{"formula": "orthorhombic ZrGeTe3Se", "sg": "No. 36", "xc": "r2SCAN+rVV10", "field gradient Vzz (Zr) [×10²¹ V/m²]": -3.37, "field gradient's asymmetry (Zr)": 0.14, "quadrupole coupling size (Zr) [MHz]": 14.3, "highest NQR line (Zr) [MHz]": 4.28, "field gradient Vzz (Ge) [×10²¹ V/m²]": -12.1, "field gradient's asymmetry (Ge)": 0.08}
{"formula": "KMgP3O9", "sg": "P-6c2", "xc": "r2SCAN", "field gradient Vzz (K) [×10²¹ V/m²]": 2.58, "field gradient's asymmetry (K)": 0.00, "quadrupole coupling size (K) [MHz]": 3.77, "highest NQR line (K) [MHz]": 1.88, "field gradient Vzz (Mg) [×10²¹ V/m²]": -0.194, "field gradient's asymmetry (Mg)": 0.00}
{"formula": "rhombohedral Tl4PbCdO8", "sg": "No. 160", "xc": "r2SCAN", "field gradient Vzz (Pb) [×10²¹ V/m²]": -8.64, "field gradient's asymmetry (Pb)": 0.00, "field gradient Vzz (Cd) [×10²¹ V/m²]": -0.36, "field gradient's asymmetry (Cd)": 0.00}
{"formula": "tetragonal La12InSn3", "sg": "No. 123", "xc": "r2SCAN", "field gradient Vzz (In) [×10²¹ V/m²]": -0.34, "field gradient's asymmetry (In)": 0.00, "quadrupole coupling size (In) [MHz]": 6.39, "highest NQR line (In) [MHz]": 1.06}
{"formula": "monoclinic Ba2ZnPN", "sg": "No. 11", "xc": "r2SCAN+rVV10", "field gradient Vzz (N) [×10²¹ V/m²]": 2.45, "field gradient's asymmetry (N)": 0.99, "quadrupole coupling size (N) [MHz]": 1.21, "highest NQR line (N) [MHz]": 1.21}
{"formula": "orthorhombic BaYCuTeS2", "sg": "No. 63", "xc": "r2SCAN+rVV10", "field gradient Vzz (Ba) [×10²¹ V/m²]": 4.16, "field gradient's asymmetry (Ba)": 0.50, "quadrupole coupling size (Ba) [MHz]": 23.7, "highest NQR line (Ba) [MHz]": 12.3, "field gradient Vzz (Y) [×10²¹ V/m²]": -3.14, "field gradient's asymmetry (Y)": 0.82}
{"formula": "tetragonal Mg14MnFeO16", "sg": "No. 123", "xc": "r2SCAN+U", "field gradient Vzz (Mn) [×10²¹ V/m²]": -2.05, "field gradient's asymmetry (Mn)": 0.00, "quadrupole coupling size (Mn) [MHz]": 16.4, "highest NQR line (Mn) [MHz]": 4.91, "field gradient Vzz (Fe) [×10²¹ V/m²]": 19.2, "field gradient's asymmetry (Fe)": 0.00}
{"formula": "monoclinic Li4GaOsO6", "sg": "No. 5", "xc": "r2SCAN", "field gradient Vzz (Ga) [×10²¹ V/m²]": 0.80, "field gradient's asymmetry (Ga)": 0.33, "quadrupole coupling size (Ga) [MHz]": 3.31, "highest NQR line (Ga) [MHz]": 1.68}
{"formula": "orthorhombic Mg3Pd3In2", "sg": "No. 71", "xc": "r2SCAN", "field gradient Vzz (In) [×10²¹ V/m²]": -8.44, "field gradient's asymmetry (In)": 0.42, "quadrupole coupling size (In) [MHz]": 158, "highest NQR line (In) [MHz]": 25.9}
{"formula": "cubic PrPd3S4", "sg": "No. 223", "xc": "r2SCAN", "field gradient Vzz (Pr) [×10²¹ V/m²]": 0.00, "field gradient Vzz (S) [×10²¹ V/m²]": -12.3, "field gradient's asymmetry (S)": 0.00, "quadrupole coupling size (S) [MHz]": 20.7, "highest NQR line (S) [MHz]": 10.3}
{"formula": "rhombohedral K3B6O10Br", "sg": "No. 160", "xc": "r2SCAN", "field gradient Vzz (K) [×10²¹ V/m²]": 1.54, "field gradient's asymmetry (K)": 0.36, "quadrupole coupling size (K) [MHz]": 2.25, "highest NQR line (K) [MHz]": 1.15, "field gradient Vzz (Br) [×10²¹ V/m²]": -2.58, "field gradient's asymmetry (Br)": 0.00}
{"formula": "LaRh4Zn8", "sg": "I4/mmm", "xc": "r2SCAN", "field gradient Vzz (La) [×10²¹ V/m²]": 7.54, "field gradient's asymmetry (La)": 0.00, "quadrupole coupling size (La) [MHz]": 37.5, "highest NQR line (La) [MHz]": 8.05, "field gradient Vzz (Rh) [×10²¹ V/m²]": -11.2, "field gradient's asymmetry (Rh)": 0.46}
{"formula": "hexagonal HfZrGe", "sg": "No. 189", "xc": "r2SCAN", "field gradient Vzz (Hf) [×10²¹ V/m²]": -5.79, "field gradient's asymmetry (Hf)": 0.80, "quadrupole coupling size (Hf) [MHz]": 471, "highest NQR line (Hf) [MHz]": 94.1, "field gradient Vzz (Zr) [×10²¹ V/m²]": 3.25, "field gradient's asymmetry (Zr)": 0.95}
{"formula": "tetragonal Sr2Ni4GeAs3", "sg": "No. 115", "xc": "r2SCAN", "field gradient Vzz (Sr) [×10²¹ V/m²]": -1.48, "field gradient's asymmetry (Sr)": 0.73, "quadrupole coupling size (Sr) [MHz]": 10.9, "highest NQR line (Sr) [MHz]": 1.74, "field gradient Vzz (Ge) [×10²¹ V/m²]": -13.2, "field gradient's asymmetry (Ge)": 0.00}
{"formula": "cubic Ba3Ni4In4", "sg": "No. 217", "xc": "r2SCAN", "field gradient Vzz (Ba) [×10²¹ V/m²]": -17.3, "field gradient's asymmetry (Ba)": 0.00, "quadrupole coupling size (Ba) [MHz]": 98.5, "highest NQR line (Ba) [MHz]": 49.2, "field gradient Vzz (Ni) [×10²¹ V/m²]": -0.39, "field gradient's asymmetry (Ni)": 0.00}
{"formula": "Y2TiGe2", "sg": "P4/mbm", "xc": "r2SCAN", "field gradient Vzz (Ge) [×10²¹ V/m²]": 9.55, "field gradient's asymmetry (Ge)": 0.05, "quadrupole coupling size (Ge) [MHz]": 45.3, "highest NQR line (Ge) [MHz]": 7.54}